Calculated properties

Compound; Symmetry; Method; Optical reflectivity R at 450 nm [%]; Optical reflectivity R at 550 nm [%]; Optical reflectivity R at 633 nm [%]; Optical reflectivity R at 650 nm [%]
PdAg₂Au₈; C2/m, No. 12; DFT (r2SCAN); 49; 58; 67; 69
CaScAu4Ga2; R-3m; DFT (r2SCAN); 54; 66; 74; 75
CuHTe; P-1; r2SCAN+rVV10; 17; 36; 40; 42
Ru4Rh5; I4/mmm; DFT (r2SCAN); 77; 81; 80; 80
La₂RuRh₃; P6₃/mmc, No. 194; DFT (r2SCAN); 61; 59; 60; 60
Ba₂Pd₆AuBi; R3̄, No. 148; DFT (r2SCAN); 48; 52; 51; 51
SrMgSi₂; Pnma, No. 62; DFT (r2SCAN); 45; 41; 41; 41
Sc3Au2Zn4; C2/m; DFT (r2SCAN); 48; 49; 57; 58
SrCu₂OSe; Cmcm, No. 63; DFT (r2SCAN); 32; 31; 29; 29
Ni₂CuIn; I4/mmm, No. 139; DFT (r2SCAN); 48; 52; 57; 58
Y₆Te₃SeS₂; C2/m, No. 12; r2SCAN+rVV10; 26; 43; 50; 50
Ca₂LaMg₉; R3̄m, No. 166; DFT (r2SCAN); 64; 63; 71; 72
Mg₂Zn₄Ga₃; P1̄, No. 2; DFT (r2SCAN); 80; 75; 74; 74
Mn₄NiIrAl₂; P4̄m2, No. 115; DFT (r2SCAN); 45; 44; 48; 49
TiTaSi₂As₂; P4mm, No. 99; DFT (r2SCAN); 53; 48; 47; 46
Sr₂CaPt₇B₂; R3̄m, No. 166; DFT (r2SCAN); 48; 55; 62; 63